| Crystal | Symmetry | Case | Theory | Remark | Result | lab value |
|---|---|---|---|---|---|---|
| calcium nickel nitride (Ca2NiN2) | I4/mmm | applied [001]–[110] shear of +3.6% | PBEsol+U+SOC | - | maximum site-projected spin moment 1.242 μ_B; maximum on-site orbital magnetic moment (absolute value) 0.134 μ_B | - |
| ZnCo3N | Pm-3m | - | HSE06 | - | maximum site-projected spin moment 1.392 μ_B | - |
| cubic perovskite TlNiF3 | Pm-3m | - | r2SCAN+SOC | not the ground state | maximum site-projected spin moment 1.803 μ_B; maximum on-site orbital magnetic moment (absolute value) 0.089 μ_B | - |
| calcium orthovanadate | C2/m | Ca-site Te (Te_Ca) (site 2 of 2), 1 of 12 replaced | PBEsol | doubtful: two programs disagree under PBEsol | maximum site-projected spin moment 0.380 μ_B | - |
| nickel germanate | Fd-3m | under 16 GPa | r2SCAN | - | maximum site-projected spin moment 1.662 μ_B | Ni2GeO4 (spinel, Fd-3m) at ambient pressure: ordered moment = 2.2 μB (for Ni, neutron diffraction) |
| silver manganese bromide (AgMnBr3) | C2/m | - | LDA | - | maximum site-projected spin moment 4.755 μ_B | - |
| BaSrUCoO6 | F-43m | - | PBEsol+SOC | - | maximum site-projected spin moment 2.437 μ_B; maximum on-site orbital magnetic moment (absolute value) 0.249 μ_B | - |
| cobalt iron ruthenium oxide (Co3Fe2RuO8) | Cm | - | r2SCAN | - | maximum site-projected spin moment 3.940 μ_B | - |
| copper chromium aluminum selenide (CuCr4AlSe8) | F-43m | - | HSE06 | - | maximum site-projected spin moment 3.193 μ_B | - |
| Sr2Cu2CoO2Se2 | I4/mmm | - | HSE06 | - | maximum site-projected spin moment 2.608 μ_B | - |
| SrRuTeO6 | P312 | uniaxial strain ε = -0.8% along [0001] | mBJ | - | maximum site-projected spin moment 1.550 μ_B | - |
| LiRuP2O6 | R3 | - | HSE06 | doubtful: it relaxed to a cell whose proportions differ from the given one's by over 8% | maximum site-projected spin moment 0.694 μ_B | - |
| copper molybdenum fluoride (CuMoF6) | R-3 | - | HSE06 | doubtful | maximum site-projected spin moment 1.631 μ_B | - |
| ErSeBr | Pmmn | - | LDA+U | not the ground state | maximum site-projected spin moment 2.931 μ_B | - |
| H2CuSeO5 | P-1 | neutral F interstitial (F_i), cell size N_atoms = 36 | PBEsol | - | maximum site-projected spin moment 0.665 μ_B | - |
| YCrF6 | R-3 | on the lattice of BiCrF6 | r2SCAN | - | maximum site-projected spin moment 2.553 μ_B | - |